Simulation summary

HSEsol+SOC predicts that rhombohedral Mg$_2$GeZn$_2$O$_5$ (space group R3m, rhombohedral) has a volume of the conventional unit cell (hexagonal axes) of 369.8 Å³ and a number of atoms in the cell of 30.